formula	symmetry	case	method	remark	result
MnIrAl₂(110) slab	P4/mmm, #123	slab: large	r2SCAN	-	r2SCAN-calculated fluorine adsorption energy ΔE_F -1.443 eV
GaAlO₃	R3m, #160	P = 2 GPa	rev-vdW-DF2	doubtful	average κ_L at 300 K 6.125 W/m·K; lattice contribution to the thermal conductivity normal to the c axis at 300 K 5.853 W/m·K; directionally averaged lattice thermal conductivity at 300 K without isotope scattering 6.143 W/m·K
In6NPSb4	Pmm2	-	PBEsol	-	formation enthalpy 0.0 eV/atom
CaCu₂Ge₂	I4/mmm, #139	-	r2SCAN	-	bulk modulus B_0 88 GPa
Sc₄Ir₂CuZn	R-3m, #166	-	r2SCAN	-	size of the Zn NMR quadrupolar coupling C_Q 0.666 MHz; frequency of the uppermost Zn NQR line 0.200 MHz
Rb2KPu3O12	R-3m	-	r2SCAN+U	-	energy above the ground-state hull 54 meV per atom; ρ 5.98 g/cm3
Ba₄AlP₄	P4₂/nmc, #137	-	r2SCAN+rVV10	-	electric field gradient V_zz at Ba 4.86 ×10²¹ V/m²; asymmetry parameter η of the Ba EFG tensor 0.83; size of the Ba NMR quadrupolar coupling C_Q 27.7 MHz; frequency of the uppermost Ba NQR line 15.4 MHz; electric field gradient V_zz at Al 0.37 ×10²¹ V/m²; asymmetry parameter η of the Al EFG tensor 0.00
pyrite-type MgSe₂	Pa-3, #205	selenium-site iodine (ISe)	HSE06	-	(+1/0) defect level above the top of the valence band 0.98 eV; (+1/0) defect level below the bottom of the conduction band 1.65 eV; (0/-1) defect level above the top of the valence band 1.62 eV; (0/-1) defect level below the bottom of the conduction band 1.01 eV
Na2PtSe2	Cmc21	(100) surface, 5.6 Å film	PBEsol	-	work function φ 4.0 eV
Hf₂GaSb₃	P-4m2, #115	-	r2SCAN	-	G 66.4 GPa; Young's modulus E 163 GPa; transverse contraction ratio 0.23; ρ 9.91 g/cm3; bulk modulus of elasticity 101 GPa; universal anisotropy index (5G_V/G_R + K_V/K_R − 6) 0.25
Ca₃Pa₂MgAs₆	C2/m, #12	-	r2SCAN+rVV10	-	calculated smallest valence-to-conduction band separation at the same k-point 1.23 eV; calculated band-gap energy (incl. SOC) 1.09 eV
Ca₂MnRhO₆	P2₁/m, #11	for T = 600 K	r2SCAN+U	-	phonon thermal conductivity in the a direction inside one 100 nm grain 2.8 W/m·K; κ_L along b in a single 100 nm grain 3.3 W/m·K; lattice thermal conductivity along the c axis within a single 100 nm grain 3.0 W/m·K
FeCoSi	Pnma, #62	+1.2% (010) biaxial strain	r2SCAN	-	calculated VBM–CBM gap 0.0 eV
Na₂ZnCl₄	Pnma, #62	-	r2SCAN	-	average electron effective mass 0.48 m_0
Cs2TaSBr5	I4mm	-	r2SCAN+SOC	-	valence-band spin splitting 0.00 meV; conduction-electron spin splitting 0.00 meV
Mn₆NiGaN₂	Fm-3m, #225	-	r2SCAN	-	perceptual lightness L* 74; a* coordinate in CIELAB color space 1; colour coordinate b* 0.00; colour coordinate C* (CIELAB) 1
Zr₃Co₈Zn	Cm, #8	neutral cobalt on the zirconium site (CoZr) (next to 12 Co and 4 Zr), 36 atoms/cell	r2SCAN	-	average nearest-neighbor outward relaxation at the defect site -0.060 Å; greatest distance moved by any host atom 0.242 Å
Mg3Rh2PtIn3	P-62m	-	HISS	-	volume 17 Å^3/atom
Pd₅Ni₄	Immm, #71	-	PBEsol+DMFT	-	largest paramagnetic-state d-shell local moment at long times 0.719 μ_B; max. instantaneous d moment 1.058 μ_B
TaNi₅Pt₆	Cmmm, #65	-	r2SCAN+SOC	-	anisotropy constant K 1.73 MJ/m³; MCA energy 0.35 meV per magnetic atom; anisotropy field B_a 13 T; magnetic hardness parameter κ 4.56; theoretical limit of the magnetic energy product (BH)_max 21 kJ/m³; μ₀M_spin 0.32 T
MgSc₂CSb	P4/mmm, #123	-	r2SCAN	-	wavenumber of the lowest-lying optical phonon at the Brillouin zone centre (negative if imaginary) 130.0 1/cm; basal-plane ρ_e-ph at 300 K 36.63 μΩ cm; phonon resistivity ρ_ph parallel to c at T = 300 K 37.26 μΩ cm; EPC constant λ 0.332; mean free path l_e of conduction electrons at 300 K 5.799 nm
BiTe₂	C2/m, #12	-	HSE06	-	calculated VBM–CBM gap 0.7 eV
SrSn₃S₄	Pm, #6	-	r2SCAN	signs depend on the cell's orientation	second harmonic generation (SHG) coefficient d12 29.6 pm/V; second harmonic generation (SHG) coefficient d11 20.9 pm/V; second harmonic generation (SHG) coefficient d13 19.6 pm/V; second harmonic generation (SHG) coefficient d32 14.4 pm/V; second harmonic generation (SHG) coefficient d33 -11.1 pm/V; second harmonic generation (SHG) coefficient d31 -2.02 pm/V
LaMg₉Pd₂	I4₁/amd, #141	-	r2SCAN	-	resistivity–mean free path product along the worst axis 24.6 ×10⁻¹⁶ Ω m²